Within r2SCAN+rVV10, SrCu2SnGeTe4 (Cm, No. 8) is found to have a cell volume of 1029 Å³ and a number of atoms in the cell of 36.
Within r2SCAN+U+rVV10, Tl3Co2Br8 (P-1) is found to have a cell volume (Z = 1) of 418.2 Å³.
Within PET-OMAD-S (machine-learned potential), ZnInGaSe4 (I-4, No. 82) is found to have a cell volume of 347.4 Å³ and a number of formula units Z of 2.
Within SevenNet-0 (machine-learned potential), Mn3Ir2Al3 (P-6m2, No. 187) is found to have a cell volume (Z = 1) of 124.2 Å³.
Within r2SCAN meta-GGA, L10 NiPd is found to have a cell volume of 25.80 Å³ and a number of atoms in the cell of 2.
Within DFT (PBEsol), HfZn3 (P63/mmc) is found to have a cell volume (Z = 2) of 122.9 Å³.
Within r2SCAN meta-GGA, Sb2Te3 (R-3c, No. 167) is found to have a cell volume (hexagonal axes, Z = 6) of 1087 Å³.
Within DFT (PBEsol), KPrTe4 (P4/nbm) is found to have a cell volume (12 atoms) of 407.3 Å³.
dolerophanite (Cu2O(SO4)) was studied in r2SCAN+D3, where its cell volume (32 atoms) equals 374.7 Å³.
Within r2SCAN meta-GGA, BeB2O4 (Cc) is found to have a cell volume of 397.0 Å³ and a number of formula units Z of 8.
SnSbO4 (I-4m2, No. 119) was studied in DFT (PBEsol), where its cell volume (Z = 2) equals 174.5 Å³.
BaIrO3 (P63mc, No. 186) was studied in DFT (PBEsol), where its cell volume (Z = 2) equals 146.6 Å³.
Within DFT (PBE), In2B3Sb5 (R3m, No. 160) is found to have a cell volume (hexagonal axes) of 747.6 Å³, a number of formula units Z of 3 and a volume per atom of 24.92 Å³.
Within SevenNet-0 (machine-learned potential), Ba2ZrRuO6 (P4/mmm, No. 123) (remark: not the ground state) is found to have a cell volume (Z = 1) of 144.8 Å³.
Within PET-MAD-S 1.6 (machine-learned potential), TlLiIBr (R3m) is found to have a cell volume (hexagonal axes) of 373.7 Å³ and a number of atoms in the cell of 12.
TbMg (Pm-3m) was studied in r2SCAN meta-GGA, where its cell volume equals 54.98 Å³ and its number of formula units Z equals 1.
Within r2SCAN+SOC, LuCoC2 (Amm2, No. 38) is found to have a cell volume (Z = 2) of 90.03 Å³.
KGeP (R3m, No. 160) was studied in PET-OMat-S (machine-learned potential), where its cell volume (hexagonal axes, 9 atoms) equals 234.1 Å³.
Within vdW-DF3-opt2, BaCa3O12 (C2) is found to have a cell volume of 426.4 Å³ and a number of formula units Z of 2.
Within DFT (PBEsol), TaGeSi (P3212) is found to have a cell volume of 135.9 Å³ and a number of formula units Z of 3.
C3H6N8 (P-1, No. 2) was studied in rVV10, where its cell volume (Z = 2) equals 287.6 Å³.
Within r2SCAN meta-GGA, Zr3Fe3BeSi2 (P-62m, No. 189) is found to have a cell volume (9 atoms) of 137.0 Å³.
ScZrGe (P4/nmm, No. 129) was studied in r2SCAN meta-GGA, where its cell volume equals 125.1 Å³ and its number of formula units Z equals 2.
Ca2MoO4 (Pbca, No. 61) was studied in r2SCAN+U, where its cell volume (28 atoms) equals 369.6 Å³.
Pt2HfSi (Cmcm, No. 63) was studied in DFT (PBEsol), where its cell volume (16 atoms) equals 251.0 Å³.
cementite (Fe3C) (Pnma, No. 62) was studied in LAK, where its cell volume equals 165.6 Å³ and its number of atoms in the cell equals 16.
Within EAM (force field), PtPd2Cu (P4/mmm, No. 123) is found to have a cell volume (4 atoms) of 55.49 Å³.
Within MACE-MPA-0 (machine-learned potential), CoNi3 (C2/m, No. 12) is found to have a cell volume (8 atoms) of 87.56 Å³ and a volume per atom of 10.95 Å³.
Within r2SCAN meta-GGA, GdAu2Si2 (P4/nmm) is found to have a cell volume (Z = 2) of 187.6 Å³.
Cs2Mg2Si2O7 (P-31m) was studied in r2SCAN meta-GGA, where its cell volume (13 atoms) equals 168.0 Å³.
NaGaO2 (Pna21, No. 33) was studied in r2SCAN meta-GGA, where its cell volume (16 atoms) equals 209.8 Å³.
Within HSE06 hybrid DFT, In2GaBP4 (Aem2) is found to have a cell volume of 644.0 Å³, a number of formula units Z of 4 and a volume per atom of 20.12 Å³.